Crystal; Symmetry; Theory; Result
tin(IV) sulfide (SnS₂); Pnnm; DFT-r2SCAN; conventional cell volume (6 atoms) 157.7 Å³
SnCu₃O₄; P2₁/c; r²SCAN+rVV10; "unit cell volume 369.6 Å³; number of formula units Z 4"
NbW₄Ta; Cmm2; vdW-DF2; "volume of the conventional unit cell 212.6 Å³; number of formula units Z 2"
BaYb2CuO5; Pnma; PBE+D3; "unit cell volume 480.2 Å³; number of formula units Z 4"
lanthanum orthophosphate (LaPO₄); I4₁/a; r²SCAN+D3(BJ)-ATM; "conventional cell volume 295.0 Å³; number of formula units Z 4"
Nb₂Ta₂ZrHfN₆; Cm; MACE-MPA-0 (machine-learned potential); "unit cell volume (24 atoms) 267.5 Å³; volume per atom 11.15 Å³"
Pb5O4; P4/nmm; r²SCAN+rVV10; "cell volume 1144 Å³; number of formula units Z 6; volume per atom 21.18 Å³"
Ge3STe2; I4/mmm; DFT-PBEsol; "cell volume V 283.5 Å³; number of atoms in the cell 12"
RuCoGa2; P4/mmm; DFT-r2SCAN; "unit cell volume 50.40 Å³; number of formula units Z 1"
Ti2AlN; R-3m; DFT-r2SCAN; unit cell volume (hexagonal axes, Z = 3) 158.1 Å³
rock salt magnesium sulphide; Fm3̄m; PET-OMat-S (machine-learned potential); "unit-cell volume (8 atoms) 142.7 Å³; volume per atom 17.84 Å³"
CaBeO2; I-42d; DFT-r2SCAN; "unit cell volume 161.6 Å³; number of formula units Z 4"